ordered Ir4Mg2.5Cd0.5Si [Amm2] | MACE-MPA-0 (machine-learned potential) | unit cell volume (32 atoms) 465.5 Å³ | volume per atom 14.55 Å³
In3Y5 [P6_3/mcm] | GGA-PBE | unit cell volume (Z = 2) 470.9 Å³
InRu6Zr5 [Immm] | r²SCAN | conventional cell volume 411.1 Å³ | number of atoms in the cell 24
Pb3STeSe [C2] | r²SCAN | unit cell volume 364.2 Å³ | number of formula units Z 2
RbC3F [R-3m] | r2SCAN+rVV10 | volume of the conventional unit cell (hexagonal axes, 30 atoms) 448.2 Å³
KTe2O6 [Fd-3m] | GGA-PBE | unit cell volume 1159 Å³ | number of atoms in the cell 72
Fe2AlS4 [Fd-3m] | r²SCAN | unit cell volume 1018 Å³ | number of formula units Z 8
Cu8Ga [I4/mmm] | PET-OMat-S (machine-learned potential) | cell volume V (Z = 2) 218.6 Å³
Hg3Mg5S5Se3 [P3m1] | PET-MAD-S 1.6 (machine-learned potential) | volume of the unit cell (16 atoms) 404.4 Å³
AlAuSe2 [P-3m1] | MACE-MPA-0 (machine-learned potential) | unit cell volume 82.68 Å³ | number of formula units Z 1
lithium hexafluoroplumbate [P-31m] | vdW-DF2 | volume of the unit cell 108.2 Å³ | number of formula units Z 1
Cu7Ag [R-3m] | SevenNet-l3i5 (machine-learned potential) | conventional cell volume (hexagonal axes) 305.5 Å³ | number of formula units Z 3
Cd(HCO2)2 [Imm2] | r²SCAN | volume of the conventional unit cell 221.2 Å³ | number of formula units Z 2
LaAgK2Br6 [P2_1/c] | r2SCAN+rVV10 | conventional cell volume (Z = 2) 654.0 Å³ | volume per atom 32.70 Å³
Cr4Ru2O11 [C2/m] | PBE+U | cell volume V (34 atoms) 373.3 Å³
YCCl [C2/m] | r²SCAN | cell volume (Z = 4) 246.1 Å³
KPd2O3 [R-3m] | r²SCAN | volume of the unit cell (hexagonal axes) 597.6 Å³ | number of atoms in the cell 36 | volume per atom 16.60 Å³
CaPb2Te2Se [Immm] | r²SCAN | cell volume 389.3 Å³ | number of atoms in the cell 12
Sn2NiMn5N2 [I4/mmm] | SevenNet-l3i5 (machine-learned potential) | unit cell volume 237.4 Å³ | number of formula units Z 2 | volume per atom 11.87 Å³
AlIn2As2Sb [P-3m1] | r2SCAN+D4 | cell volume V 136.3 Å³ | number of atoms in the cell 6
α-zinc chloride | r²SCAN | unit cell volume 309.6 Å³ | number of atoms in the cell 12
cubic magnesium hexafluorozirconate | MACE-MPA-0 (machine-learned potential) | conventional cell volume (32 atoms) 531.0 Å³ | volume per atom 16.59 Å³
CoNi4Si10 [C2/m] | r²SCAN | unit-cell volume 383.4 Å³ | number of atoms in the cell 30
Dy2Tl3SbTe6 [C2/m] | r2SCAN+rVV10 | unit cell volume (24 atoms) 812.6 Å³ | volume per atom 33.86 Å³
MoReO6 [Amm2] | LDA | cell volume V (16 atoms) 186.2 Å³
FeTlO3 [R-3c] | GGA-PBE | conventional cell volume (hexagonal axes) 340.5 Å³ | number of atoms in the cell 30 | volume per atom 11.35 Å³
Ag2Au2La [I4/mmm] | N12 | unit cell volume 218.3 Å³ | number of atoms in the cell 10
NiScAs [P-62m] | r²SCAN | unit cell volume (9 atoms) 136.6 Å³
AlCoO4H2 [R-3m] | r2SCAN+rVV10 | cell volume V (hexagonal axes, Z = 3) 181.0 Å³
alpha-copper gallium oxide | PBE0 | volume of the conventional unit cell (hexagonal axes, Z = 3) 131.8 Å³ | volume per atom 10.98 Å³
Cu2Ni [C2/m] | EAM (force field) | volume of the unit cell 138.3 Å³ | number of atoms in the cell 12
Ba16Al8SnSb7S39Cl [Cm] | HSEsol | cell volume 3792 Å³ | number of formula units Z 2 | volume per atom 26.33 Å³